Calculated properties

We ran r2SCAN+D4 on C₁₁H₁₃ClN₂O (P-1) (+1% [100] uniaxial strain) (remark: doubtful) and found that its electron band mass is 5.14 m0.

We ran r2SCAN+rVV10 on C₂₀H₁₃NO₂ (P2₁) and found that its electron band mass is 4.40 m0.

When Mg2HgZnS4 (Cm) is calculated with GLLB-SC, the electron band mass is 0.21 m0.

When FeMn₂NbO₆ (R3) is calculated with r2SCAN+U, the electron band mass is 32.00 m0.

When Br₃CsMn (P6₃/mmc) (biaxially strained by +1% in the (0001) plane) is calculated with PBEsol (remark: not the ground state), the electron band mass is 1.37 m0.

When Cd2Mg3ZnS2Se4 (P1) is calculated with PBEsol, the electron band mass is 0.16 m0.

When CrCs₂F₆K (Fm-3m) is calculated with r2SCAN+U, the electron band mass is 4.80 m0.

We ran r2SCAN+rVV10 on C₁₃H₁₁BrF₃NO₄ (P-1) and found that its electron band mass is 10.00 m0.

When BaBe₂H₈K₂ (R-3m) is calculated with r2SCAN, the electron band mass is 0.64 m0.

When Ag₂F₂HgS (Cmcm) is calculated with r2SCAN, the electron band mass is 0.44 m0.

In experiments on PbSe (Fm-3m), the electron mass is 0.07 m_e (300 K). We ran r2SCAN+rVV10 on PbSe (P6₃/mmc) and found that its electron band mass is 0.15 m0.

When BiMoN3 (Ama2) (+2% uniaxial strain along [100]) is calculated with r2SCAN, the electron band mass is 0.39 m0.

When NaHfAsSe (R3m) is calculated with r2SCAN, the electron band mass is 0.55 m0.

We ran r2SCAN on MgCr2V2S8 (Imm2) and found that its electron band mass is 3.50 m0.

When O₆STe (R-3) is calculated with TASK, the electron band mass is 0.63 m0.

We ran r2SCAN+U on AlCrF₅ (Immm) and found that its electron band mass is 2.30 m0.

When Cd₄Se₃Te₃Zn₂ (Cm) is calculated with r2SCAN, the electron band mass is 0.10 m0.

When Cs₃I₄K (Cmmm) is calculated with LDA, the electron band mass is 0.29 m0.

We ran r2SCAN+U on MgNiO₂ (R-3m) and found that its electron band mass is 3.20 m0.

We ran r2SCAN+D3(BJ) on S₄Se₂SnW₂ (Cm) (remark: doubtful) and found that its electron band mass is 0.59 m0.

We ran GLLB-SC on ClSbSr₄Te₂ (I4/mmm) (remark: doubtful) and found that its electron band mass is 0.41 m0.

When Br₃FeRb (P-1) is calculated with r2SCAN+U+rVV10, the electron band mass is 34.00 m0.

When AsGaS₄ (I-4) is calculated with TASK, the electron band mass is 0.96 m0.

We ran r2SCAN on MgAg2GeTe4 (P1) (remark: doubtful: the gap is so narrow that the bands may be inverted) and found that its electron band mass is 0.08 m0.